First-principles data

Crystal & Space group & Theory & Cell volume V [Å³] & Number of atoms in the cell \\
\hline
tetragonal CuIn$_{3}$Sb$_{2}$Te$_{2}$ & P$\bar{4}$m2 & r2SCAN & 262.4 & 8 \\